First-principles data

trigonal ordered Mg0.125Zn0.875S0.5Se0.5 in P3m1, neutral lithium at an interstitial site, 48-atom cell, from the pure elements by MACE-MPA-0 (machine-learned potential) => E_form -0.41 eV